Simulation summary

Compound	Space group	Theory	Result
BaPtNi	#74	MACE-MPA-0 (machine-learned potential)	volume of the unit cell 246.9 Å³; number of atoms in the cell 12
bismuth triselenide	#12	PET-OMat-S+D3(BJ) (machine-learned potential)	volume of the unit cell 283.5 Å³; number of atoms in the cell 10; volume per atom 28.35 Å³
zinc-blende gallium(III) arsenide	#216	GGA-PBE	volume of the unit cell 189.7 Å³; number of formula units Z 4
ZrSi₃O₈	#42	r²SCAN	volume of the unit cell (Z = 4) 982.5 Å³; volume per atom 20.47 Å³
Sr₂ZrSnO₆	#225	MACE-MPA-0 (machine-learned potential)	volume of the unit cell 570.3 Å³; number of formula units Z 4
MoMn3Ga2C2	P3m1	r²SCAN	volume of the unit cell 94.56 Å³; number of atoms in the cell 8
Ta₂RuAl₃	#194	MACE-MPA-0 (machine-learned potential)	volume of the unit cell 186.5 Å³; number of formula units Z 2
AgCu₂Sn	#11	PET-OMAD-S (machine-learned potential)	volume of the unit cell 122.4 Å³; number of formula units Z 2